Ti3Ru (Immm) by DFT-r2SCAN -> mass density 6.48 g/cm^3, energy above the lowest-energy combination of other phases 4 meV per atom, cohesive energy of the solid 5.52 eV/atom, density of states at the Fermi level 1.02 per eV per atom